Simulation summary

C10H22O2 (P2_1/c)
functional: r²SCAN+rVV10
bulk modulus: 14 GPa

Ag2ZrTeO6 (R-3)
functional: DFT-r2SCAN
bulk modulus: 177 GPa

Ti4SnC2P (P-6m2)
functional: PET-OMat-S (machine-learned potential)
bulk modulus: 152 GPa

Ca2FeAsO6 (P4mm)
functional: r²SCAN+U
bulk modulus: 101 GPa

W2Co3PtNi2 (Pmm2), cell parameters taken from Fe2Co3PtNi2
functional: MACE-MPA-0 (machine-learned potential)
bulk modulus: 313 GPa

La3Cu2AgIn3 (P-62m)
functional: DFT-r2SCAN
bulk modulus: 63 GPa

Nb2MnB4 (Immm)
functional: DFT-r2SCAN
bulk modulus: 234 GPa

ordered In1.5Ga0.5O3 (Ia-3)
functional: DFT-r2SCAN
bulk modulus: 177 GPa